First-principles data

| Compound | Symmetry | Method | Result |
|---|---|---|---|
| InN | F-43m | DFT (PBEsol) | volume of the unit cell 124.4 Å³; number of formula units Z 4 |
| Dy$_3$InS$_6$ | Pnnm, no. 58 | DFT (r2SCAN) | cell volume 850.4 Å³; number of atoms in the cell 40 |